r2SCAN+U run on CoRuF6 [P-1] finished: cell volume V (Z = 1) = 100.2 Å³
r2SCAN run on monoclinic Mg₅BeN₄ [Pm] finished: unit-cell volume (Z = 1) = 114.2 Å³
PBE run on cubic AlNbO₄ [F4̄3m] finished: unit cell volume (24 atoms) = 577.7 Å³
r2SCAN run on tetragonal Ge₁₀Si₃O₂₆ [P4₂/mnm] finished: unit cell volume (Z = 2) = 698.9 Å³
r2SCAN run on tetragonal Mg₃ZnO₄ [P4/mmm] finished: volume of the unit cell = 75.28 Å³, number of formula units Z = 1
EAM (force field) run on FePd2Pt [Fmmm] finished: unit cell volume = 220.8 Å³, number of atoms in the cell = 16
LDA run on Sc2GaN3 [P-3m1] finished: unit cell volume = 62.00 Å³, number of formula units Z = 1
PET-OMAD-S (machine-learned potential) run on orthorhombic TaW [Cmmm] finished: unit cell volume = 66.13 Å³, number of formula units Z = 2
r2SCAN run on monoclinic Ba₂Zn₃In₂ [C2/m] finished: volume of the unit cell (Z = 2) = 415.8 Å³
r2SCAN run on tetragonal HfRhIn₅ [P4/mmm] finished: cell volume V (Z = 1) = 151.0 Å³
r2SCAN run on cubic KMoO₃ [Pm3̄m] finished: cell volume V = 60.10 Å³, number of formula units Z = 1
PBEsol run on tetragonal Lu₃RhNi₂ [P4/mmm] finished: unit-cell volume = 105.0 Å³, number of atoms in the cell = 6
PET-OMat-S (machine-learned potential) run on rhombohedral In₂CS [R3m] finished: volume of the conventional unit cell (hexagonal axes) = 257.6 Å³, number of formula units Z = 3
r2SCAN run on IrNiSn4 [P4/mmm] finished: volume of the conventional unit cell = 124.4 Å³, number of atoms in the cell = 6
r2SCAN run on orthorhombic YRhGe [Pnma] finished: unit cell volume (12 atoms) = 224.6 Å³, volume per atom = 18.71 Å³
r2SCAN run on cubic AuIn₃ [Pm3̄n] finished: volume of the unit cell (8 atoms) = 189.5 Å³
r2SCAN+rVV10 run on tetragonal SrRhBi₂ [P4/nmm] finished: unit cell volume (8 atoms) = 220.9 Å³
rev-vdW-DF2 run on monoclinic MoVPt₂Se₈ [P2] finished: cell volume = 251.8 Å³, number of atoms in the cell = 12
r2SCAN+rVV10 run on tetragonal ScS₂ [P4₂/nmc] finished: cell volume (6 atoms) = 117.3 Å³
HSE06 run on monoclinic Li₆YLuSb₄ [C2/m] finished: cell volume V (24 atoms) = 500.5 Å³
r2SCAN run on Ag6In3Ga2 [P-1] finished: conventional cell volume (11 atoms) = 217.9 Å³
PET-OMAD-S (machine-learned potential) run on trigonal Cd₆Mg₂Se₅Te₃ [P3m1] finished: volume of the conventional unit cell (16 atoms) = 479.3 Å³, volume per atom = 29.95 Å³
MACE-MPA-0 (machine-learned potential) run on Cu2SSe [P3m1] finished: unit-cell volume = 78.36 Å³, number of atoms in the cell = 4, volume per atom = 19.59 Å³
r2SCAN run on Sc11Pt4Ga9 [Cmmm] finished: unit-cell volume = 889.4 Å³, number of atoms in the cell = 48